Computed values

formula  symmetry  theory  result
NbScSi2  Pmn21, no. 31  PET-OMat-S+D3(BJ) (machine-learned potential)  conventional cell volume 128.1 Å³; number of atoms in the cell 8; volume per atom 16.02 Å³
VRb2Br4Cl2  I4/mmm, no. 139  r2SCAN+U+rVV10  conventional cell volume 528.7 Å³; number of formula units Z 2